Calculated properties

Compound  Symmetry  System  Theory  Remark  Result  observed
In4Al3PAs6  R3m  Hg substituting for In (site 1 of 4), 1 in 12  HSE06  doubtful  calculated width of the largest electronic gap close to E_F 0.966 eV; total magnetization of the cell 0.000 μ_B; maximum local spin moment 0.000 μ_B  -
K3GeSe3  C2/m, #12  -  r2SCAN+rVV10  -  ΔE_hull 0.0 meV/atom; atomisation energy per atom 3.30 eV/atom; density 3.29 g/cc  K3GeSe3 (phase not stated): density = 3.21 g/cm³ (single crystal, calculated from X-ray cell)
InGaP2 (001)/MoSi2 interface  -  -  r²SCAN  -  areal energy density of the interface 1.71 J/m^2  -
Ge6Se5Te  C2/m  +1% uniaxial strain along [010]  BEEF-vdW  -  calculated band gap 0.3 eV  -
CuFeRh2O5  P63/mmc  -  r2SCAN+U  -  atomic volume 11 Å^3/atom  -
C5H3N3OS  C2/c, #15  -  r2SCAN+rVV10  -  electron effective mass 1.90 m_0  -
La2PdPt3Sn4  P-4m2, #115  -  r²SCAN  -  ε_2^inter(3 eV) 9.3; ε_2^inter(5 eV) 7.4  -
Pm-3m Ti3AlN (100)/Fm-3m TiN (100) interface  -  -  r2SCAN+rVV10  -  work of separation (WoS) 4.06 J/m^2; smallest cross-interface atomic separation 2.01 Å; contact potential difference 1.06 eV  -